Computed values

| Crystal | Space group | Method | Remark | m_spin(Fe) [Bohr magnetons] |
|---|---|---|---|---|
| orthorhombic iron ditelluride | - | PBE+D3 | - | 0.00 |
| Fe2B2O5 (iron pyroborate) | P-1 | revPBE+D3 | D3 may have made this false | 3.38 |